Calculated properties

When CaZr2Ni9 in No. 166 is calculated with DFT (r2SCAN), the worst-axis resistivity scaling figure of merit ρ0 × λ is 20.2 ×10⁻¹⁶ Ω m² and the current spin polarisation P is -6 %.
We ran r²SCAN+rVV10 with HSE06 band edges on substitutional Al on the Mg site in Mg2CdZn2Te5 in No. 119 (remark: further charges may be stable) and found that its ε(+/−) − Ev is 2.23 eV and its Ec − ε(+/−) is 0.09 eV.